{"compound": "trigonal VNb3C2N2", "space_group": "P3m1, no. 156", "method": "r2SCAN+rVV10", "unit-cell volume (8 atoms) [Å³]": 84.71, "volume per atom [Å³]": 10.59}
{"compound": "A-site-ordered perovskite Cu3Mn4ThO12", "method": "DFT (r2SCAN)", "volume of the unit cell (40 atoms) [Å³]": 394.8, "volume per atom [Å³]": 9.870}